Computed values

- rhombohedral cadmium bismuth chloride (Cd2BiCl) (space group R3m, No. 160): DFT (PBEsol) cell volume V (hexagonal axes, Z = 3) 408.5 Å³
- monoclinic hafnium titanium iodide (HfTiI8) (space group P2, No. 3): PBE+D3(BJ) cell volume V 380.3 Å³, number of formula units Z 1
- rhombohedral Rb31Ga(BF4)2Br24Cl6 (space group R3m, No. 160): r²SCAN+rVV10 cell volume V (hexagonal axes, 216 atoms) 7586 Å³
- rhombohedral Ta-Nb-Sn compound Ta4NbSn2 (space group R-3m, No. 166): r2SCAN meta-GGA cell volume V (hexagonal axes) 395.4 Å³, number of atoms in the cell 21
- tetragonal lanthanum titanium ruthenium oxide (La2TiRuO6) (space group P4/mmm, No. 123): DFT (PBE) cell volume V (10 atoms) 124.9 Å³
- triclinic ordered AgInTe0.75Se1.25 (space group P1, No. 1): DFT (PBEsol) cell volume V (16 atoms) 469.8 Å³, volume per atom 29.36 Å³
- CoNi3Al3 (space group Imm2): MACE-MPA-0 (machine-learned potential) cell volume V 170.1 Å³, number of atoms in the cell 14
- monoclinic trisilver arsenate (space group C2/c, No. 15): r2SCAN meta-GGA cell volume V (Z = 4) 469.8 Å³
- orthorhombic magnesium tetraborate (space group Pmn21, No. 31): r²SCAN+rVV10 cell volume V 194.9 Å³, number of atoms in the cell 24
- hexagonal ordered Pt2Ge0.5Si0.5 (space group P-6m2, No. 187): r2SCAN meta-GGA cell volume V 92.09 Å³, number of atoms in the cell 6
- monoclinic tungsten antimonide (WSb4) (space group C2/c, No. 15): r2SCAN meta-GGA cell volume V 539.4 Å³, number of atoms in the cell 20
- monoclinic Sn3SiGe3C3 (space group Cm, No. 8): HSE06 hybrid DFT cell volume V 348.0 Å³, number of atoms in the cell 20